DFT results

## Ti$_2$Zn$_2$SrO$_7$ (Imm2, no. 44)
r2SCAN results
isochoric specific heat at 298 K: 0.545 J/(g K)

## Ba2O(SO4) (C2/m)
r2SCAN results
isochoric specific heat at 298 K: 0.379 J/(g K)